Within rev-vdW-DF2, GeS$_{2}$ (space group P2$_{1}$/c) is found to have a unit cell volume of 288.5 Å³ and a number of formula units Z of 4.
β-NaFeO2-type SnMgN$_{2}$ was studied in PET-OMAD-S (machine-learned potential), where its unit cell volume (Z = 4) equals 223.0 Å³.
ordered Mg$_{0.5}$Cd$_{0.5}$Y$_{3}$Al$_{2}$ (space group P4/mmm) was studied in HSE12, where its unit cell volume (12 atoms) equals 292.2 Å³.
Within r²SCAN, PbRb$_{2}$O$_{3}$ (space group Cmcm) is found to have a unit cell volume (24 atoms) of 490.3 Å³ and a volume per atom of 20.43 Å³.
Yb$_{3}$K$_{6}$P$_{5}$S$_{20}$ (space group C2/c) was studied in PBE+D3, where its unit cell volume equals 7439 Å³, its number of formula units Z equals 8 and its volume per atom equals 27.35 Å³.
KO (space group P-62m) was studied in GGA-PBE, where its unit cell volume equals 227.1 Å³ and its number of atoms in the cell equals 12.
Within MS0, AlRh$_{2}$Nb$_{2}$Sb (space group I$\bar{4}$2d) is found to have a unit cell volume (Z = 4) of 443.1 Å³.
Ti$_{5}$Hf$_{4}$Ni$_{9}$ (space group P31m) was studied in GGA-PBEsol, where its unit cell volume equals 254.8 Å³, its number of formula units Z equals 1 and its volume per atom equals 14.16 Å³.
Zr4TiZn (space group P4/mmm) was studied in OFR2, where its unit cell volume (6 atoms) equals 121.6 Å³.
zinc-blende GaSb (space group F-43m) was studied in GGA-PBEsol, where its unit cell volume equals 228.2 Å³ and its number of formula units Z equals 4.
Within GGA-PBEsol, K$_{2}$NaCsI$_{4}$ (space group P2/m) is found to have a unit cell volume of 352.1 Å³, a number of formula units Z of 1 and a volume per atom of 44.02 Å³.
NbRu2Al (space group Fm-3m) was studied in AM05+SOC, where its unit cell volume equals 228.9 Å³ and its number of formula units Z equals 4.
GaIn$_{5}$N$_{6}$ (space group Cm) was studied in GFN1-xTB (tight binding), where its unit cell volume (Z = 2) equals 396.6 Å³ and its volume per atom equals 16.53 Å³.
Within DFT-LDA, ZrSnSi2SO7 (space group Cm) is found to have a unit cell volume of 295.7 Å³ and a number of formula units Z of 2.
Li4TbY3S8 (space group R-3m) was studied in r²SCAN, where its unit cell volume (hexagonal axes) equals 982.6 Å³, its number of formula units Z equals 3 and its volume per atom equals 20.47 Å³.
Within PET-OMat-S (machine-learned potential), ordered Hf$_{0.5}$Zr$_{0.5}$O$_{2}$ (space group P$\bar{4}$m2) is found to have a unit cell volume of 68.38 Å³, a number of atoms in the cell of 6 and a volume per atom of 11.40 Å³.
HoCO$_{2}$N (space group Cc) was studied in r²SCAN, where its unit cell volume (Z = 4) equals 228.4 Å³.
CuAgCo$_{2}$ (space group P$\bar{6}$m2) was studied in EAM (force field), where its unit cell volume equals 52.08 Å³ and its number of atoms in the cell equals 4.
Within r2SCAN+rVV10, ZnGe$_{2}$SnO$_{5}$ (space group P3m1) is found to have a unit cell volume (Z = 1) of 131.2 Å³.
wurtzite CdS was studied in GGA-PBE, where its unit cell volume equals 104.7 Å³ and its number of formula units Z equals 2.
Within r2SCAN+rVV10, Ta$_{2}$AuCuSe$_{5}$ (space group P2/m) is found to have a unit cell volume of 412.7 Å³, a number of atoms in the cell of 18 and a volume per atom of 22.93 Å³.
Within HSE, Ag$_{5}$Hf (space group P4/mmm) is found to have a unit cell volume of 110.5 Å³, a number of formula units Z of 1 and a volume per atom of 18.41 Å³.
Within PET-OMAD-S (machine-learned potential), Li2AgIn (space group F-43m) is found to have a unit cell volume (Z = 4) of 272.8 Å³.
Hg$_{3}$CdSTe$_{3}$ (space group Pmm2) was studied in PET-MAD-S 1.6 (machine-learned potential), where its unit cell volume equals 262.9 Å³, its number of formula units Z equals 1 and its volume per atom equals 32.87 Å³.